Q: What does DFT (r2SCAN) give for ZrMg2BiO6 (space group R3)?
A: The V_zz at the Bi nucleus is 12.4 ×10²¹ V/m², the asymmetry parameter η of the Bi EFG tensor is 0.00, the abs(C_Q) for Bi is 127 MHz, the frequency of the uppermost Bi NQR line is 21.1 MHz, the V_zz at the Zr nucleus is 5.99 ×10²¹ V/m² and the asymmetry parameter η of the Zr EFG tensor is 0.00.

Q: What does DFT (r2SCAN) give for Mo6RuGa (space group Pm-3)?
A: The absorption cross section per particle volume (C_abs/V) for a small sphere immersed in water, 400 to 700 nm is 7.8 μm²/μm³ and the absorption cross section per particle volume (C_abs/V) for a small sphere immersed in water, 700 to 1350 nm is 2.7 μm²/μm³.

Task: estimate the DFT (r2SCAN) result for AgPdLa4 (space group P4/mcc).
Answer: logarithmic volume derivative of the magnetic moment 1.54 and bulk modulus 41.7 GPa

Q: What does DFT-PBEsol give for CrZrNbN3 (space group I4mm)?
A: The formation energy is -1.21 eV atom⁻¹.

Q: What does r²SCAN+rVV10 give for P3121 AlAsO4(0001) on R-3m Sr3V2O8(0001)?
A: The W_sep is 1.63 J/m2, the shortest distance across the interface is 1.78 Å and the potential step due to the interface dipole is 3.48 eV.

Q: What does r²SCAN with HSE06 band edges give for an O-for-Sb substitution in AlPd2Hf2Sb (space group I-42d) (at the defect's most favorable μ limit) (remark: further charges may be stable)?
A: The formation energy for E_F in the middle of the band gap is 5.19 eV.

Q: What does HISS give for the Cu2ScY (1 1 0) surface (space group P4/mmm) (d_slab = 9.4 Å) (remark: doubtful)?
A: The N(E) within ~0.2 eV of E_F is 0.713 states/eV per atom.

Q: What does DFT (r2SCAN) give for MgV4S8 (space group F-43m)?
A: The distance to the convex hull is 11 meV atom⁻¹, the cohesive energy (E_coh) is 4.60 eV atom⁻¹ and the theoretical density is 3.35 g cm⁻³.

Q: What does DFT (r2SCAN) give for GeMo2N4 (space group Aea2)?
A: The formation energy is -0.42 eV atom⁻¹.

Q: What does MACE-MPA-0 (machine-learned potential) give for NiPt2Fe (space group P4/mmm) (uniaxial strain ε = -1% along [100])?
A: The volume is 13.8 A^3/atom.

Q: What does r²SCAN+rVV10 give for IrLa2Te (space group R3m)?
A: The bulk modulus K is 68 GPa.

Task: estimate the MACE-MPA-0 (machine-learned potential) result for Al5CuPt2 (space group Pm) (remark: doubtful: it relaxed to a cell whose proportions differ from the given one's by over 8%).
Answer: bulk modulus K 135 GPa

Task: estimate the hybrid DFT (HSE06) result for Hg3Se2Te (space group P31m) (in the Cd3Se2Te lattice).
Answer: theoretical band gap 0.00 eV

Q: What does DFT (r2SCAN) give for SnIrNiHf (space group F-43m)?
A: The L* is 71, the color coordinate a* is 3, the CIE 1976 b* coordinate is -2 and the chroma in the CIE L*a*b* colour space is 4.

Q: What does r²SCAN+rVV10 give for a sheet of CoS2O6F2 (space group P-3) (1-layer)?
A: The cleaving energy is 0.20 J/m2.

Task: estimate the DFT (r2SCAN) result for Ta4PbO11 (space group R32).
Answer: distance to the convex hull 0.0 meV atom⁻¹, cohesive energy (E_coh) 7.03 eV atom⁻¹, theoretical density 8.84 g cm⁻³ and energy of formation including the spin-orbit interaction -2.889 eV atom⁻¹